Calculated properties

Calculations on CHf₂N (P4/mmm, No. 123) with r2SCAN meta-GGA yield a unit cell volume (Z = 1) of 47.79 Å³ and a volume per atom of 11.95 Å³.
With SevenNet-l3i5 (machine-learned potential), we obtain for Ag₂LaSi₂ (I4/mmm, No. 139) a unit cell volume (Z = 2) of 200.1 Å³ and a volume per atom of 20.01 Å³.